First-principles data

CuGd<sub>2</sub>O<sub>4</sub> (space group I4/mmm) / BLYP / cell volume V: 190.0 Å³ / number of formula units Z: 2
NbTaY<sub>2</sub>O<sub>8</sub> (space group P2) / PET-OMAD-S (machine-learned potential) / cell volume V: 144.8 Å³ / number of atoms in the cell: 12
PtDySb (space group F-43m) / PBE / cell volume V (12 atoms): 289.2 Å³
Ga<sub>2</sub>Y<sub>4</sub>S (space group C2/m) / r2SCAN / cell volume V: 345.2 Å³ / number of atoms in the cell: 14
SrCo3O(PO4)3 (space group P21/m) / r2SCAN+U / cell volume V: 474.4 Å³ / number of formula units Z: 2
LaCs<sub>3</sub>P<sub>2</sub>S<sub>8</sub> (space group P2<sub>1</sub>) / r2SCAN+rVV10 / cell volume V (Z = 2): 811.7 Å³
FeB-type NiY / revPBE+D3 / cell volume V (8 atoms): 154.1 Å³
SnKP (space group P6<sub>3</sub>/mmc) / PBEsol+D3 / cell volume V (Z = 2): 178.7 Å³ / volume per atom: 29.79 Å³
NiBaC (space group P2<sub>1</sub>/m) / r2SCAN / cell volume V (12 atoms): 251.8 Å³
BeHg3S4 (space group P-43m) / HSE12 / cell volume V: 178.8 Å³ / number of atoms in the cell: 8
Zr3Pd2Ni2Bi2P2 (space group Pm) / r2SCAN / cell volume V (Z = 1): 201.9 Å³ / volume per atom: 18.36 Å³
Ti<sub>2</sub>WZrN<sub>4</sub> (space group P-3m1) / PBE / cell volume V (8 atoms): 84.89 Å³
SbSBr (space group Pnma) / HSE06 / cell volume V: 348.8 Å³ / number of formula units Z: 4
MgCd2WN4 (space group I-42m) / PET-MAD-S 1.6 (machine-learned potential) / cell volume V (16 atoms): 232.0 Å³ / volume per atom: 14.50 Å³
Nb<sub>20</sub>AlGdLi<sub>2</sub>O<sub>32</sub> (space group P1) / r2SCAN / cell volume V (56 atoms): 740.9 Å³ / volume per atom: 13.23 Å³
Pr2NiGa12 (space group P4/nbm) / PBE / cell volume V: 577.2 Å³ / number of formula units Z: 2 / volume per atom: 19.24 Å³
Rh₂TmSi₂ (space group I4/mmm) / r2SCAN / cell volume V (10 atoms): 159.2 Å³ / volume per atom: 15.92 Å³
ZnAu<sub>4</sub>Ba<sub>8</sub> (space group C2/m) / r2SCAN / cell volume V (26 atoms): 1099 Å³ / volume per atom: 42.28 Å³
BiRh<sub>2</sub>Hf<sub>2</sub>As (space group Pm) / r2SCAN / cell volume V (Z = 4): 481.0 Å³ / volume per atom: 20.04 Å³
K2TeCl4I2 (space group I4/m) / r2SCAN / cell volume V: 629.0 Å³ / number of formula units Z: 2
Y<sub>2</sub>MgSiO<sub>6</sub> (space group I4/m) / MS-PBEl / cell volume V (20 atoms): 207.6 Å³
Re<sub>3</sub>Sr<sub>2</sub>O<sub>12</sub>Cl (space group P-1) / r2SCAN / cell volume V (36 atoms): 697.7 Å³ / volume per atom: 19.38 Å³
Ga<sub>2</sub>CuAgSe<sub>4</sub> (space group I-4) / MS-PBEl / cell volume V: 379.3 Å³ / number of formula units Z: 2
Ni<sub>2</sub>CoMo (space group F-43m) / SevenNet-l3i5 (machine-learned potential) / cell volume V: 192.1 Å³ / number of formula units Z: 4